formula; symmetry; functional; result
Zr5Sn3S (zirconium tin sulfide); P6_3/mcm; r2SCAN meta-GGA; "volume of the conventional unit cell 379.8 Å³; number of formula units Z 2"
intermetallic Li6FePb2; P-62m; DFT (PBEsol); "volume of the conventional unit cell 167.6 Å³; number of atoms in the cell 9; volume per atom 18.62 Å³"
SbNS2F6; C2/m; PBEsol+D3(BJ); "unit cell volume 308.5 Å³; number of formula units Z 2; volume per atom 15.43 Å³"
Sc6Ir2O (scandium iridium oxide); P2_1/c; r2SCAN meta-GGA; "cell volume (Z = 2) 334.4 Å³; volume per atom 18.58 Å³"
CuAl3Sb2Te2; P-4m2; HSE06 hybrid DFT; "unit cell volume 228.0 Å³; number of atoms in the cell 8"
Ag2InGaSe4 (silver indium gallium selenide); I-42m; r2SCAN+SOC; unit-cell volume (16 atoms) 422.0 Å³
InAlNSb; P3m1; BLYP; "unit-cell volume 94.22 Å³; number of atoms in the cell 4; volume per atom 23.55 Å³"
Zr3GeO8; Pmmm; DFT (PBEsol); "unit cell volume 145.0 Å³; number of formula units Z 1"
HfTiMnNi; P4mm; DFT (PBEsol); cell volume V (4 atoms) 56.33 Å³
intermetallic NbPt; Pm-3m; r2SCAN meta-GGA; "volume of the conventional unit cell 33.80 Å³; number of atoms in the cell 2"
GeSi4C5; P3m1; DFT (PBEsol); "volume of the unit cell 106.5 Å³; number of formula units Z 1; volume per atom 10.65 Å³"
Ni6Cu5Sb (nickel copper antimonide); P2/m; r2SCAN meta-GGA; "unit-cell volume 138.7 Å³; number of formula units Z 1"
LiBi3Si2O9; P2_1/c; r2SCAN meta-GGA; "unit cell volume 879.6 Å³; number of atoms in the cell 60"
AlBN2; Pm; rev-vdW-DF2; "conventional cell volume (Z = 1) 38.14 Å³; volume per atom 9.534 Å³"
Fe7Ru; P-6m2; r2SCAN meta-GGA; volume of the unit cell (Z = 1) 83.00 Å³
SrNiO2 (strontium nickel oxide); Cmcm; r2SCAN meta-GGA; "unit cell volume 214.4 Å³; number of atoms in the cell 16"